First-principles data

Within r2SCAN, orthorhombic ScCo2Al10 (Cmcm) is found to have an energy above the hull (EAH) of 39 meV/atom, a cohesive energy (E_coh) of 4.14 eV atom⁻¹, a Fermi-level density of states of 0.33 per eV per atom, a bare Sommerfeld coefficient of 10.3 mJ/(mol K²) and a theoretical density of 3.72 g/cm^3.

Within r2SCAN, orthorhombic Ca2Ni2In (Cmmm) is found to have an energy above the hull (EAH) of 72 meV/atom, a cohesive energy (E_coh) of 3.41 eV atom⁻¹, a Fermi-level density of states of 0.64 per eV per atom, a bare Sommerfeld coefficient of 7.55 mJ/(mol K²) and a theoretical density of 4.85 g/cm^3.

tetragonal BaRuRhAs2 (I-4m2) was studied in r2SCAN, where its energy above the hull (EAH) equals 0.0 meV/atom, its cohesive energy (E_coh) equals 4.81 eV atom⁻¹, its Fermi-level density of states equals 0.41 per eV per atom, its bare Sommerfeld coefficient equals 4.85 mJ/(mol K²) and its theoretical density equals 7.58 g/cm^3.

tetragonal V7Mo3Cr2 (I4/mmm) was studied in r2SCAN, where its energy above the hull (EAH) equals 45 meV/atom, its cohesive energy (E_coh) equals 4.75 eV atom⁻¹, its Fermi-level density of states equals 0.97 per eV per atom, its bare Sommerfeld coefficient equals 27.6 mJ/(mol K²) and its theoretical density equals 7.60 g/cm^3.

Within r2SCAN, rhombohedral SrMg2Ni9 (R-3m) is found to have an energy above the hull (EAH) of 33 meV/atom, a cohesive energy (E_coh) of 3.98 eV atom⁻¹, a Fermi-level density of states of 0.78 per eV per atom, a bare Sommerfeld coefficient of 22.0 mJ/(mol K²) and a theoretical density of 6.85 g/cm^3.

tetragonal La2RuCu3Ge4 (P-4m2) was studied in r2SCAN, where its energy above the hull (EAH) equals 88 meV/atom, its cohesive energy (E_coh) equals 4.68 eV atom⁻¹, its Fermi-level density of states equals 0.44 per eV per atom, its bare Sommerfeld coefficient equals 10.5 mJ/(mol K²) and its theoretical density equals 7.85 g/cm^3.

monoclinic Mn2Au8In (C2/m) was studied in r2SCAN, where its energy above the hull (EAH) equals 25 meV/atom, its cohesive energy (E_coh) equals 3.50 eV atom⁻¹, its Fermi-level density of states equals 0.27 per eV per atom, its bare Sommerfeld coefficient equals 7.0 mJ/(mol K²), its theoretical density equals 15.56 g/cm^3 and its DFT+SOC formation energy equals -0.209 eV atom⁻¹.

Within r2SCAN, SrNi4Si4 (P42/nmc) is found to have an energy above the hull (EAH) of 66 meV/atom, a cohesive energy (E_coh) of 4.82 eV atom⁻¹, a Fermi-level density of states of 0.36 per eV per atom, a bare Sommerfeld coefficient of 7.56 mJ/(mol K²) and a theoretical density of 5.70 g/cm^3.

cubic La21Mn8Si7C12 (Fm-3m) was studied in r2SCAN, where its energy above the hull (EAH) equals 0.0 meV/atom, its cohesive energy (E_coh) equals 5.28 eV atom⁻¹, its Fermi-level density of states equals 0.45 per eV per atom, its bare Sommerfeld coefficient equals 50.9 mJ/(mol K²) and its theoretical density equals 5.79 g/cm^3.

Within r2SCAN, monoclinic TaVP4 (Cm) is found to have an energy above the hull (EAH) of 23 meV/atom, a cohesive energy (E_coh) of 5.05 eV atom⁻¹, a Fermi-level density of states of 0.06 per eV per atom, a bare Sommerfeld coefficient of 0.78 mJ/(mol K²), a theoretical density of 6.64 g/cm^3 and a DFT+SOC formation energy of -0.681 eV atom⁻¹.

Within r2SCAN, orthorhombic Ta3AlC (Cmcm) is found to have an energy above the hull (EAH) of 34 meV/atom, a cohesive energy (E_coh) of 7.53 eV atom⁻¹, a Fermi-level density of states of 0.34 per eV per atom, a bare Sommerfeld coefficient of 4.05 mJ/(mol K²), a theoretical density of 13.08 g/cm^3 and a DFT+SOC formation energy of -0.529 eV atom⁻¹.

PdAgAu4 (C2/m) was studied in r2SCAN, where its energy above the hull (EAH) equals 25 meV/atom, its cohesive energy (E_coh) equals 3.51 eV atom⁻¹, its Fermi-level density of states equals 0.26 per eV per atom, its bare Sommerfeld coefficient equals 3.66 mJ/(mol K²), its theoretical density equals 16.18 g/cm^3 and its DFT+SOC formation energy equals -0.068 eV atom⁻¹.

Within r2SCAN+rVV10, monoclinic Cs3YTh2S6 (C2/m) is found to have an energy above the hull (EAH) of 42 meV/atom, a cohesive energy (E_coh) of 5.16 eV atom⁻¹, a Fermi-level density of states of 0.51 per eV per atom, a bare Sommerfeld coefficient of 14.4 mJ/(mol K²), a theoretical density of 5.36 g/cm^3 and a DFT+SOC formation energy of -2.008 eV atom⁻¹.

Within r2SCAN, SrNi3 (Pmmn) is found to have an energy above the hull (EAH) of 33 meV/atom, a cohesive energy (E_coh) of 3.94 eV atom⁻¹, a Fermi-level density of states of 0.68 per eV per atom, a bare Sommerfeld coefficient of 6.40 mJ/(mol K²) and a theoretical density of 6.02 g/cm^3.

tetragonal La2AgAu4Ga3 (P-4m2) was studied in r2SCAN, where its energy above the hull (EAH) equals 44 meV/atom, its cohesive energy (E_coh) equals 3.95 eV atom⁻¹, its Fermi-level density of states equals 0.50 per eV per atom, its bare Sommerfeld coefficient equals 11.8 mJ/(mol K²), its theoretical density equals 10.77 g/cm^3 and its DFT+SOC formation energy equals -0.679 eV atom⁻¹.

hexagonal Ti3InBi5 (P6/mmm) was studied in r2SCAN+rVV10, where its energy above the hull (EAH) equals 91 meV/atom, its cohesive energy (E_coh) equals 3.47 eV atom⁻¹, its Fermi-level density of states equals 0.62 per eV per atom, its bare Sommerfeld coefficient equals 13.23 mJ/(mol K²), its theoretical density equals 8.59 g/cm^3 and its DFT+SOC formation energy equals -0.105 eV atom⁻¹.